Calculated properties

calcite-type sodium nitrate was studied in PBEsol, where its frequency of the lowest Γ-point optical mode (negative values denote imaginary frequencies) equals 65.64 cm^-1.